Q: What does r2SCAN meta-GGA give for CuScS2 (space group C2/m)?
A: The stiffness matrix element C46 is -11.4 GPa.

Q: What does r2SCAN meta-GGA give for Ba3LaRhO6 (space group R-3c, No. 167)?
A: The stiffness matrix element C11 is 155 GPa, the stiffness matrix element C12 is 70.4 GPa, the stiffness matrix element C13 is 66.5 GPa, the stiffness matrix element C33 is 219 GPa, the stiffness matrix element C44 is 50.6 GPa and the stiffness matrix element C14 is 5.4 GPa.

Q: What does r²SCAN+rVV10 give for C32H36N2 (space group P-1, No. 2)?
A: The stiffness matrix element C24 is 0.4 GPa, the stiffness matrix element C25 is 1.0 GPa, the stiffness matrix element C26 is 1.3 GPa, the stiffness matrix element C34 is -0.9 GPa, the stiffness matrix element C35 is 7.9 GPa and the stiffness matrix element C36 is 0.9 GPa.

Q: What does r2SCAN meta-GGA give for Sr3Mg4In4 (space group Immm, No. 71)?
A: The stiffness matrix element C11 is 61.0 GPa, the stiffness matrix element C12 is 27.7 GPa, the stiffness matrix element C13 is 22.1 GPa, the stiffness matrix element C22 is 56.8 GPa, the stiffness matrix element C23 is 15.5 GPa and the stiffness matrix element C33 is 72.9 GPa.

Q: What does r2SCAN meta-GGA give for LaFeGe2 (space group P-1)?
A: The stiffness matrix element C24 is -9.4 GPa, the stiffness matrix element C25 is -3.6 GPa, the stiffness matrix element C26 is 7.4 GPa, the stiffness matrix element C34 is -8.0 GPa, the stiffness matrix element C35 is 3.1 GPa and the stiffness matrix element C36 is -5.3 GPa.

Task: estimate the r2SCAN meta-GGA result for BaHo2PdO5 (space group P4/mbm).
Answer: stiffness matrix element C11 226 GPa, stiffness matrix element C12 127 GPa, stiffness matrix element C13 89.9 GPa, stiffness matrix element C33 309 GPa, stiffness matrix element C44 69.2 GPa and stiffness matrix element C66 85.1 GPa

Task: estimate the r2SCAN meta-GGA result for CdP4O11 (space group P-1, No. 2).
Answer: stiffness matrix element C45 -0.6 GPa, stiffness matrix element C46 0.4 GPa and stiffness matrix element C56 2.4 GPa

Task: estimate the r2SCAN meta-GGA result for LiClO4·H2O (space group C2/c).
Answer: stiffness matrix element C11 47.5 GPa, stiffness matrix element C12 20.0 GPa, stiffness matrix element C13 13.3 GPa, stiffness matrix element C22 59.3 GPa, stiffness matrix element C23 19.1 GPa and stiffness matrix element C33 52.3 GPa